BeZn<sub>3</sub>O<sub>4</sub> (space group Pmn2<sub>1</sub>), N substitutional on O (N<sub>O</sub>), Wyckoff site 4b, x = 0.22, y = 0.68, z = 0.6, growth conditions minimizing the defect formation energy
functional: r²SCAN with HSE06 band edges
E<sub>form</sub> (E<sub>F</sub> at midgap): 2.68 eV

indium orthovanadate-V, vacancy on the vanadium sublattice (v<sub>V</sub>), Δμ at the growth limit of lowest defect ΔH<sub>f</sub>
functional: r²SCAN with HSE06 band edges
remark: further charges may be stable
E<sub>form</sub> (E<sub>F</sub> at midgap): 7.15 eV

CdIn2GeAs4 (space group I-42m), C on As's site, in the growth that favours it most
functional: r²SCAN+rVV10 with HSE06 band edges
E<sub>form</sub> (E<sub>F</sub> at midgap): 2.86 eV

Bi<sub>4</sub>Se<sub>3</sub>S<sub>3</sub> (space group Pmc2<sub>1</sub>), Se-on-S antisite (Se<sub>S</sub>), Wyckoff site 2b, x = 0.5, y = 0.45, z = 0.27, growth conditions minimizing the defect formation energy
functional: r²SCAN+rVV10 with HSE06 band edges
remark: further charges may be stable
E<sub>form</sub> (E<sub>F</sub> at midgap): -0.02 eV

YF<sub>3</sub> (yttrium(III) fluoride) (space group P6<sub>3</sub>/m), La substitutional on Y (La<sub>Y</sub>), Δμ at the growth limit of lowest defect ΔH<sub>f</sub>
functional: r²SCAN with HSE06 band edges
E<sub>form</sub> (E<sub>F</sub> at midgap): 0.45 eV

RuPSe (space group P2<sub>1</sub>/c), Br substitutional on Se (Br<sub>Se</sub>), Δμ at the growth limit of lowest defect ΔH<sub>f</sub>
functional: r²SCAN with HSE06 band edges
E<sub>form</sub> (E<sub>F</sub> at midgap): 1.81 eV

TeSe (space group P1), F on Se's site, site 1a at 0.5 0.23 0.68, in the growth that favours it most
functional: r²SCAN+rVV10 with HSE06 band edges
E<sub>form</sub> (E<sub>F</sub> at midgap): 1.14 eV

WO<sub>3</sub> (tungstic oxide) (space group P-42<sub>1</sub>m), interstitial Cu (Cu<sub>i</sub>), Δμ at the growth limit of lowest defect ΔH<sub>f</sub>
functional: r²SCAN with HSE06 band edges
remark: The perfect crystal gains by a distortion that a defect or a carrier set off in another calculation, so it is probably unstable at 0 K, and these numbers are for the undistorted form
E<sub>form</sub> (E<sub>F</sub> at midgap): -1.05 eV